First-principles data

According to PBE+D3(BJ), Sn4S7Te (space group P3m1) has a cell volume V of 282.2 Å³ and a number of formula units Z of 1. According to r2SCAN+rVV10, AgAlS2 (space group P-4m2) has a cell volume V (Z = 1) of 83.68 Å³ and a volume per atom of 20.92 Å³. According to r2SCAN+rVV10, Cu2RuS3 (space group Pca21) has a cell volume V (Z = 12) of 1046 Å³. According to LDA, CrIr3 (space group P63/mmc) (remark: doubtful) has a cell volume V of 104.8 Å³, a number of formula units Z of 2 and a volume per atom of 13.11 Å³. At the SevenNet-0+D3(BJ) (machine-learned potential) level, Ba3MgGe2 (space group Ibam) shows a cell volume V (Z = 4) of 826.2 Å³ and a volume per atom of 34.43 Å³. At the AM05 level, Si2CGe (space group Pmc21) shows a cell volume V of 120.7 Å³ and a number of atoms in the cell of 8. At the optB88-vdW level, CeSi (space group Pnma) shows a cell volume V (Z = 4) of 188.7 Å³. At the LDA level, MoSSe (space group P-3m1) shows a cell volume V of 108.5 Å³ and a number of atoms in the cell of 6. At the vdW-DF3-opt1 level, Zr3TiAs4 (space group P3m1) shows a cell volume V of 154.9 Å³ and a number of formula units Z of 1. According to WC, La6C2SnSb (space group Fm-3m) has a cell volume V of 1100 Å³ and a number of formula units Z of 4. According to r2SCAN+rVV10, In3AlBi4 (space group P-43m) has a cell volume V of 290.0 Å³ and a number of formula units Z of 1. At the PET-MAD-S 1.6 (machine-learned potential) level, ZrGe (space group Pnma) shows a cell volume V (Z = 4) of 151.4 Å³ and a volume per atom of 18.93 Å³. At the r2SCAN+rVV10 level, TlAgSe (space group P-6m2) shows a cell volume V of 77.31 Å³, a number of atoms in the cell of 3 and a volume per atom of 25.77 Å³. According to PET-OMAD-S (machine-learned potential), VMo (space group Fd-3m) has a cell volume V (Z = 8) of 225.6 Å³. According to HSE, Cu3AgCd2Ge2S2Te6 (space group P1) has a cell volume V (16 atoms) of 435.8 Å³. According to r²SCAN, WRuB4 (space group P-6m2) has a cell volume V of 55.26 Å³ and a number of atoms in the cell of 6. According to PET-MAD-S 1.6 (machine-learned potential), Li9Al4 (space group P-1) has a cell volume V of 218.9 Å³, a number of formula units Z of 1 and a volume per atom of 16.84 Å³. According to r²SCAN, PdAgGa2 (space group P21) has a cell volume V (8 atoms) of 126.2 Å³. At the MACE-MPA-0 (machine-learned potential) level, PrAlGe (space group I41md) shows a cell volume V (Z = 4) of 274.1 Å³. At the r²SCAN level, orthorhombic CaZrO3 shows a cell volume V of 259.1 Å³, a number of atoms in the cell of 20 and a volume per atom of 12.96 Å³. According to r²SCAN, chalcopyrite BeSiAs2 has a cell volume V (16 atoms) of 303.0 Å³ and a volume per atom of 18.94 Å³. At the GGA-PBE level, tetragonal PbTeO3 shows a cell volume V of 367.0 Å³, a number of atoms in the cell of 20 and a volume per atom of 18.35 Å³. According to HSE, c-Na3PSe4 has a cell volume V (16 atoms) of 393.1 Å³. At the r2SCAN+rVV10 level, NaTl2CuTe2 (space group Ibam) shows a cell volume V of 689.3 Å³ and a number of formula units Z of 4.